Computed values

Task: estimate the r2SCAN result for Rh₃BaP₂ [C2/m, monoclinic].
Answer: average net Bader charge per Ba atom 1.28 e, average net Bader charge per Rh atom -0.23 e and average net Bader charge per P atom -0.30 e

Q: What does r2SCAN+rVV10 give for (H₃O)₄(SO₄)₂·9H₂O [Cm, monoclinic]?
A: The average net Bader charge per H atom is 0.66 e, the average net Bader charge per S atom is 4.06 e and the average net Bader charge per O atom is -1.32 e.

Q: What does r2SCAN+U+rVV10 give for Fe₂HgCl₆ [P2₁/c, monoclinic]?
A: The average net Bader charge per Hg atom is 0.57 e, the average net Bader charge per Fe atom is 1.50 e and the average net Bader charge per Cl atom is -0.59 e.

Q: What does r2SCAN give for Au₄PtPd₇ [P1̄, triclinic]?
A: The average net Bader charge per Pd atom is 0.07 e, the average net Bader charge per Pt atom is -0.18 e and the average net Bader charge per Au atom is -0.08 e.

Task: estimate the r2SCAN result for HfSc₅C₄ [C2/m, monoclinic].
Answer: average net Bader charge per Sc atom 1.47 e, average net Bader charge per Hf atom 2.04 e and average net Bader charge per C atom -2.23 e

Task: estimate the r2SCAN result for MnCrSb₂ [P3̄m1, trigonal].
Answer: average net Bader charge per Cr atom 0.74 e, average net Bader charge per Mn atom 0.71 e and average net Bader charge per Sb atom -0.73 e

Task: estimate the r2SCAN result for ErHo₂Na₃S₆ [C2/m, monoclinic].
Answer: average net Bader charge per Na atom 0.87 e, average net Bader charge per Ho atom 1.97 e, average net Bader charge per Er atom 1.97 e and average net Bader charge per S atom -1.42 e

Q: What does r2SCAN+rVV10 give for RbAgSbCl6 [P312]?
A: The average net Bader charge per Rb atom is 0.88 e, the average net Bader charge per Ag atom is 0.65 e, the average net Bader charge per Sb atom is 1.96 e and the average net Bader charge per Cl atom is -0.58 e.

Task: estimate the r2SCAN+U result for V₂KRb₂F₇ [I4/mmm, tetragonal].
Answer: average net Bader charge per Rb atom 0.89 e, average net Bader charge per K atom 0.90 e, average net Bader charge per V atom 1.61 e and average net Bader charge per F atom -0.84 e

Task: estimate the r2SCAN+rVV10 result for germanium monoselenide (GeSe) [R3̄m, rhombohedral].
Answer: average net Bader charge per Ge atom 0.57 e and average net Bader charge per Se atom -0.57 e

Q: What does r2SCAN give for Ir₂HfSc₃ [Pmc2₁, orthorhombic]?
A: The average net Bader charge per Sc atom is 1.48 e, the average net Bader charge per Hf atom is 1.44 e and the average net Bader charge per Ir atom is -2.93 e.

Task: estimate the r2SCAN+rVV10 result for Zr₆BeBa₃Cl₁₈ [R3̄c, rhombohedral].
Answer: average net Bader charge per Ba atom 1.66 e, average net Bader charge per Be atom -1.32 e, average net Bader charge per Zr atom 1.64 e and average net Bader charge per Cl atom -0.75 e

Q: What does r2SCAN give for ScV2Ru3 [P4/mmm]?
A: The average net Bader charge per Sc atom is 1.49 e, the average net Bader charge per V atom is 1.13 e and the average net Bader charge per Ru atom is -1.25 e.

Task: estimate the r2SCAN result for Al₂PdMn [P4/mmm, tetragonal].
Answer: average net Bader charge per Mn atom -0.35 e, average net Bader charge per Pd atom -2.11 e and average net Bader charge per Al atom 1.23 e

Q: What does r2SCAN give for Ni5Zn4Ga [P4/mmm]?
A: The average net Bader charge per Ni atom is -0.25 e, the average net Bader charge per Zn atom is 0.23 e and the average net Bader charge per Ga atom is 0.34 e.

Task: estimate the r2SCAN result for BaSr3Au4 [Im-3m].
Answer: average net Bader charge per Ba atom 1.20 e, average net Bader charge per Sr atom 1.37 e and average net Bader charge per Au atom -1.32 e

Task: estimate the r2SCAN+rVV10 result for Sr5Bi3Br [P63/mcm].
Answer: average net Bader charge per Sr atom 1.37 e, average net Bader charge per Bi atom -1.98 e and average net Bader charge per Br atom -0.91 e

Q: What does r2SCAN give for Ba₂P₆O₁₇ [P2₁/c, monoclinic]?
A: The average net Bader charge per Ba atom is 1.75 e, the average net Bader charge per P atom is 3.88 e and the average net Bader charge per O atom is -1.57 e.

Task: estimate the r2SCAN+U result for NaNi(CO3)2 [R-3].
Answer: average net Bader charge per Na atom 0.90 e, average net Bader charge per Ni atom 1.49 e, average net Bader charge per C atom 2.41 e and average net Bader charge per O atom -1.20 e

Task: estimate the r2SCAN+rVV10 result for Bi₃ZrLa [Pbcm, orthorhombic].
Answer: average net Bader charge per La atom 1.47 e, average net Bader charge per Zr atom 1.25 e and average net Bader charge per Bi atom -0.91 e

Q: What does r2SCAN give for AuGe₅Se₄ [I4/mmm, tetragonal]?
A: The average net Bader charge per Au atom is -0.53 e, the average net Bader charge per Ge atom is 0.66 e and the average net Bader charge per Se atom is -0.69 e.

Q: What does r2SCAN give for Mg₅Y [P6/mmm, hexagonal]?
A: The average net Bader charge per Y atom is 1.30 e and the average net Bader charge per Mg atom is 0.72 e.

Q: What does r2SCAN give for BiSc₄P₃ [P6₃/mmc, hexagonal]?
A: The average net Bader charge per Sc atom is 1.66 e, the average net Bader charge per Bi atom is -1.22 e and the average net Bader charge per P atom is -1.80 e.

Task: estimate the r2SCAN result for In₂Cu₂La [I4/mmm, tetragonal].
Answer: average net Bader charge per La atom 1.55 e, average net Bader charge per Cu atom -0.63 e and average net Bader charge per In atom -0.15 e